{"compound": "Bi (0001)/Nb₂O₅ (111) (B-type pentoxide structure)", "method": "r2SCAN+rVV10", "remark": "this method failed a lab check: a work of adhesion's change between two substrates", "separation work [J m-2]": 0.32, "Wad (capped at 2γ_metal) [J m-2]": 0.32}
{"compound": "Bi₂CaSe₄", "space_group": "R3̄m", "method": "r2SCAN+rVV10", "bulk modulus B [GPa]": 36}
{"compound": "LaMgPt4Al2", "space_group": "R-3m", "method": "DFT-r2SCAN", "aluminum 3p occupation number per atom": 2.3, "EF-referenced center of mass of the occupied Al 3p partial DOS [eV]": -3.94}
{"compound": "helvite (Be₃Mn₄O₁₂SSi₃)", "method": "LAK", "remark": "in its own antiferromagnetic order", "magnetic moment per atom [Bohr magnetons per atom]": 0.00}
{"compound": "GaInScZr", "space_group": "P4mm", "method": "DFT-r2SCAN", "ε2^inter(0.5 eV)": 48, "ε2^inter(0.75 eV)": 34, "ε2^inter(1 eV)": 26, "ε2^inter(1.25 eV)": 21, "ε2^inter(1.5 eV)": 18, "ε2^inter(2 eV)": 19}
{"compound": "C₃HfSn₂", "space_group": "P3m1", "method": "MACE-MPA-0 (machine-learned potential)", "C44 [GPa]": 29.56, "Poisson's ratio νH in the Hill approximation": 0.344, "polycrystalline P-wave velocity [km/s]": 4.879, "S-wave velocity of the polycrystalline material [km/s]": 2.382, "Debye temperature from elastic constants [K]": 315.1}
{"compound": "CGe₂Hf₄N", "space_group": "P3̄m1", "method": "DFT-r2SCAN", "Hf 5d contribution to N(EF) in states per eV per Hf atom": 0.48, "Ge 4s contribution to N(EF) in states per eV per Ge atom": 0.027, "Ge 4p contribution to N(EF) in states per eV per Ge atom": 0.30, "C 2p contribution to N(EF) in states per eV per C atom": 0.062, "N 2p contribution to N(EF) in states per eV per N atom": 0.073}
{"compound": "O₆Sr₃W", "space_group": "Fm3̄m", "system": "at a pressure of 3 GPa", "method": "HSE03", "calculated band gap Eg [eV]": 3.97}
{"compound": "chalcopyrite AgAlSe₂", "system": "Ag 3d, reference: silver, in space group 225", "method": "DFT-r2SCAN", "core-level-to-VBM binding energy difference [eV]": 367.28, "core-level shift [eV]": -1.02, "core-level binding energy shift due to initial-state effects [eV]": -2.05, "screening contribution to the core-level shift [eV]": 1.04}
{"compound": "BeCu₂Se₄Ti", "space_group": "P4̄2m", "method": "DFT-r2SCAN", "electronic contribution to the dielectric constant from r2SCAN": 6.52}
{"compound": "Mg₂S₃Zn", "space_group": "Cmc2₁", "method": "r2SCAN+U, scaled to measurement", "Mn²⁺ luminescence energy from r2SCAN+U [eV]": 2.34}
{"compound": "Ge₃Os₈Ti₅(100) surface", "space_group": "Pm3̄m", "method": "DFT-r2SCAN", "electron work function [eV]": 3.68}
{"compound": "BiIn₂Pd₅", "space_group": "I4/mmm", "method": "DFT-r2SCAN", "Pd 4d contribution to N(EF) in states per eV per Pd atom": 0.27, "In 5s contribution to N(EF) in states per eV per In atom": 0.082, "In 5p contribution to N(EF) in states per eV per In atom": 0.27, "Bi 6s contribution to N(EF) in states per eV per Bi atom": 0.061, "Bi 6p contribution to N(EF) in states per eV per Bi atom": 0.52}
{"compound": "Ca₆HNSn₂", "space_group": "Fm3̄m", "system": "at a temperature of 300 K", "method": "DFT-r2SCAN", "median mean free path Λ of thermal energy carriers [nm]": 29, "median group speed of heat-conducting phonon modes [km/s]": 2.6, "median relaxation time of heat-carrying phonons [ps]": 11}
{"compound": "Ni₃O₄", "space_group": "Cmmm", "method": "r2SCAN+U", "effective mass of electrons along the crystallographic b axis [m_0]": 0.70, "electron m* (∥ c) [m_0]": 1.0, "electron m* (∥ a) [m_0]": 1.0}
{"compound": "As₂₄Ga₃₁RuSb₈", "space_group": "Cm", "method": "r2SCAN+rVV10", "calculated band gap Eg [eV]": 0.15}
{"compound": "Cs₂O₄Te", "space_group": "I4̄2m", "system": "at the lattice parameters of Rb₂TeO₄", "method": "DFT-r2SCAN", "remark": "without LO-TO splitting", "highest optical phonon frequency at Γ [cm⁻¹]": 815}
{"compound": "Rh₂RuY₅", "space_group": "Pbam", "method": "DFT-r2SCAN", "yttrium 4d occupation number per atom": 1.9, "EF-referenced center of mass of the occupied Y 4d partial DOS [eV]": -2.04, "ruthenium 4d occupation number per atom": 7.6, "EF-referenced center of mass of the occupied Ru 4d partial DOS [eV]": -2.02, "rhodium 4d occupation number per atom": 8.5, "EF-referenced center of mass of the occupied Rh 4d partial DOS [eV]": -2.26}
{"compound": "η-Al₂NNiTi₃", "method": "DFT-r2SCAN", "nitrogen 2p occupation number per atom": 4.1, "EF-referenced center of mass of the occupied N 2p partial DOS [eV]": -5.05}
{"compound": "U5Ge4", "space_group": "P63/mcm", "method": "DFT-r2SCAN", "mean formation energy of a set of vacancies [eV]": 0.94}
{"compound": "OTi₂Zn", "space_group": "Cmcm", "method": "DFT-r2SCAN", "DOS within ~0.4 eV of EF [states/eV per atom]": 0.642}
{"compound": "Ag₃Au₂Cu", "space_group": "P1̄", "method": "DFT-r2SCAN", "ħω_p [eV]": 7.41, "RMS Fermi velocity [×10⁵ m/s]": 11.5, "ρ0λ product [×10⁻¹⁶ Ω m²]": 10.7, "minimum plasma frequency [eV]": 7.03, "ħω_p (max) [eV]": 7.77, "electrical resistivity times electron mean free path (ρ·λ) for transport along the best axis [×10⁻¹⁶ Ω m²]": 9.80}
{"compound": "Ca₃Mg₂", "space_group": "P4/mbm", "method": "DFT-r2SCAN", "remark": "metallic, and in good metals electrons carry most of the heat", "ratio of bulk to shear moduli (K/G)": 2.08, "longitudinal sound velocity [km/s]": 4.94, "shear wave velocity [km/s]": 2.67, "average speed of sound [km/s]": 2.98, "Debye temperature θD [K]": 272, "minimum lattice thermal conductivity [W m-1 K-1]": 0.54}
{"compound": "Fr₃H₅Mn", "space_group": "I4/mcm", "method": "r2SCAN+rVV10 shifted to the HSE06 gap", "direct absorption onset at α = 1 μm⁻¹ [eV]": 3.43, "calculated excess of the optical onset over the energy gap [eV]": 0.41, "direct absorption onset at α = 10 μm⁻¹ [eV]": 3.85, "α_direct at λ = 589 nm [per μm]": 0.00, "photovoltaic efficiency limit of a 0.5 μm film from direct optical transitions [%]": 2.4}